When CdAu2Ag6Zn3 in C2/m is calculated with SOGGA, the unit cell volume is 385.0 Å³ and the number of formula units Z is 2.